Computed values

aluminium tantalate (Pnc2, #30), at 600 K by DFT-r2SCAN => median free path (heat carriers) 15 nm, median speed (heat carriers) 3.2 km/s, median lifetime (heat carriers) 3.9 ps
GeSiSe$_3$ (P-31m, #162), at 300 K by r²SCAN+rVV10 => median free path (heat carriers) 34 nm, median speed (heat carriers) 2.2 km/s, median lifetime (heat carriers) 15 ps
Na$_3$Ca$_3$AlP$_4$ (P6$_3$mc, #186), at 600 K by DFT-r2SCAN => median free path (heat carriers) 14 nm, median speed (heat carriers) 3.2 km/s, median lifetime (heat carriers) 4.1 ps
Ca$_5$Ta$_4$O$_{15}$ (P-3c1, #165), at 600 K by DFT-r2SCAN => median free path (heat carriers) 11 nm, median speed (heat carriers) 3.0 km/s, median lifetime (heat carriers) 3.6 ps
La$_3$VO$_6$ (Cmc2$_1$, #36), at 300 K by r²SCAN+U => median free path (heat carriers) 36 nm, median speed (heat carriers) 2.6 km/s, median lifetime (heat carriers) 11 ps
Ag$_2$GaBSe$_4$ (I-4, #82), at 300 K by DFT-r2SCAN => median free path (heat carriers) 4.0 nm, median speed (heat carriers) 1.3 km/s, median lifetime (heat carriers) 3.6 ps
In$_3$AlSb$_4$ (P-43m, #215), at 300 K by r²SCAN+rVV10 => median free path (heat carriers) 240 nm, median speed (heat carriers) 1.9 km/s, median lifetime (heat carriers) 130 ps
ScInF6 (R-3), 300 K by DFT-r2SCAN => median free path (heat carriers) 9.2 nm, median speed (heat carriers) 2.6 km/s, median lifetime (heat carriers) 3.3 ps